Simulation summary

PaRbSb2 in No. 166 by r2SCAN+rVV10 → unit-cell volume (hexagonal axes, Z = 3) 447.8 Å³